Simulation summary

Task: estimate the DFT-r2SCAN result for K$_2$SrSnS$_4$ in #121 ((001) biaxial strain, ε = -1.5%).
Answer: lowest optical phonon frequency at Γ (imaginary shown as negative) 69.53 cm⁻¹, ⟨ε$_∞$⟩ 4.288, long-wavelength refractive index n$_∞$ averaged over polarisation directions 2.071 and linear birefringence (e-ray index minus o-ray index) 0.074

Task: estimate the PET-OMAD-S (machine-learned potential) result for Pd$_6$AlSb in #65.
Answer: ΔH$_f$ -0.55 eV/atom

Q: What does DFT-r2SCAN give for Ba$_2$AuGe in #63?
A: The average QTAIM charge of Ba is 1.21 e, the average QTAIM charge of Au is -1.31 e and the average QTAIM charge of Ge is -1.11 e.

Task: estimate the DFT-r2SCAN result for yttrium monosilicide (YSi) in #62.
Answer: B$_0$ 93 GPa